We ran DFT (r2SCAN) on Cr₂Ni₉Sb (P4/mmm, No. 123) and found that its width of the hyperbolic region is 0.00 eV and its avg. Im ε_inter for λ from 800 to 2500 nm is 51.

We ran r2SCAN+rVV10 on Y₈ZnTe₄Se₃ (R3̄m, No. 166) and found that its width of the hyperbolic region is 0.00 eV and its avg. Im ε_inter for λ from 800 to 2500 nm is 20.

When La2NiAu (P21/m) is calculated with DFT (r2SCAN), the width of the hyperbolic region is 0.00 eV and the avg. Im ε_inter for λ from 800 to 2500 nm is 30.

We ran DFT (r2SCAN) on BaInSn₆ (Amm2, No. 38) and found that its width of the hyperbolic region is 0.00 eV and its avg. Im ε_inter for λ from 800 to 2500 nm is 73.

We ran DFT (r2SCAN) on Ni2Zn (P-3m1) and found that its width of the hyperbolic region is 0.00 eV and its avg. Im ε_inter for λ from 800 to 2500 nm is 51.

We ran DFT (r2SCAN) on BaPd2GeAs (I4/mmm) and found that its width of the hyperbolic region is 0.00 eV and its avg. Im ε_inter for λ from 800 to 2500 nm is 26.

We ran DFT (r2SCAN) on La₃Ge₇ (Cmmm, No. 65) and found that its width of the hyperbolic region is 0.00 eV and its avg. Im ε_inter for λ from 800 to 2500 nm is 52.

When Y₅PtCu₄ (P4/mmm, No. 123) is calculated with DFT (r2SCAN), the width of the hyperbolic region is 0.00 eV and the avg. Im ε_inter for λ from 800 to 2500 nm is 28.

When LuIn2Sn (P4/mmm) is calculated with DFT (r2SCAN), the width of the hyperbolic region is 0.00 eV and the avg. Im ε_inter for λ from 800 to 2500 nm is 49.

When Ba2SrCaAg (P4/mmm) is calculated with DFT (r2SCAN), the width of the hyperbolic region is 0.00 eV and the avg. Im ε_inter for λ from 800 to 2500 nm is 28.

We ran DFT (r2SCAN) on ZrNb₂Ge (Cmcm, No. 63) and found that its width of the hyperbolic region is 0.00 eV and its avg. Im ε_inter for λ from 800 to 2500 nm is 47.

When YCu11Al (C2/m) is calculated with DFT (r2SCAN), the width of the hyperbolic region is 0.00 eV and the avg. Im ε_inter for λ from 800 to 2500 nm is 56.

We ran DFT (r2SCAN) on RhAu₂Zn₅ (I4/mmm, No. 139) and found that its width of the hyperbolic region is 0.00 eV and its avg. Im ε_inter for λ from 800 to 2500 nm is 26.

We ran DFT (r2SCAN) on Rh2Pt4Sb (C2/m) and found that its width of the hyperbolic region is 0.00 eV and its avg. Im ε_inter for λ from 800 to 2500 nm is 77.

When Sr2CaLaIr (P4/mmm) is calculated with DFT (r2SCAN), the width of the hyperbolic region is 0.00 eV and the avg. Im ε_inter for λ from 800 to 2500 nm is 26.

When Sr₃Zn₄Sn₂ (C2/m, No. 12) is calculated with DFT (r2SCAN), the width of the hyperbolic region is 0.00 eV and the avg. Im ε_inter for λ from 800 to 2500 nm is 23.

We ran DFT (r2SCAN) on Sr₂NiZn₄Ga₃ (P4̄m2, No. 115) and found that its width of the hyperbolic region is 0.00 eV and its avg. Im ε_inter for λ from 800 to 2500 nm is 38.

We ran DFT (r2SCAN) on Cu₄P (I4̄2m, No. 121) and found that its width of the hyperbolic region is 0.01 eV and its avg. Im ε_inter for λ from 800 to 2500 nm is 20.

We ran DFT (r2SCAN) on Ca₄As₂N (I4/mmm, No. 139) and found that its width of the hyperbolic region is 0.06 eV and its avg. Im ε_inter for λ from 800 to 2500 nm is 9.1.

When Mg₃Ir₂CuIn₃ (P6̄2m, No. 189) is calculated with DFT (r2SCAN), the width of the hyperbolic region is 0.00 eV and the avg. Im ε_inter for λ from 800 to 2500 nm is 50.

We ran DFT (r2SCAN) on Mg₂Ir₂Al (P4/mbm, No. 127) and found that its width of the hyperbolic region is 0.46 eV and its avg. Im ε_inter for λ from 800 to 2500 nm is 4.9.

We ran DFT (r2SCAN) on Y₃Rh₉Si₂Bi₃ (P6̄2m, No. 189) and found that its width of the hyperbolic region is 0.00 eV and its avg. Im ε_inter for λ from 800 to 2500 nm is 36.

When LaMgNi₂ (P6₃/mmc, No. 194) is calculated with DFT (r2SCAN), the width of the hyperbolic region is 0.00 eV and the avg. Im ε_inter for λ from 800 to 2500 nm is 34.

We ran DFT (r2SCAN) on SrNi₂Ga₂ (Fddd, No. 70) and found that its width of the hyperbolic region is 0.00 eV and its avg. Im ε_inter for λ from 800 to 2500 nm is 37.